Simulation summary

NbVCrAl (Ama2, no. 40) / DFT (PBEsol) / formation energy per atom: -0.08 eV per atom